Calculated properties

r²SCAN+D3(BJ)-ATM predicts that K₄Cu₄SeS₃ (Imm2) (+1.2% biaxial strain in the (010) plane) has a calculated smallest direct gap of 0.649 eV. HSE06 hybrid DFT gives Ga₂Al₃AsSb₄ (Cm) (+2% uniaxial strain along [010], other dimensions held) a calculated smallest direct gap of 1.042 eV, an energy relative to the unstrained cell of 4.046 meV/atom and a uniaxial stress, positive in tension of 2.099 GPa.